Calculated properties

r2SCAN run on Zn3NF3 (Pm-3m) finished: field gradient's asymmetry (F) = 0.00
r2SCAN run on CaRh2Sn (Fm-3m) finished: shear modulus = 58.4 GPa, Young's modulus = 153 GPa, Poisson ratio = 0.31, density = 8.67 g/cm³, hydrostatic bulk modulus = 131 GPa, universal anisotropy index = 0.08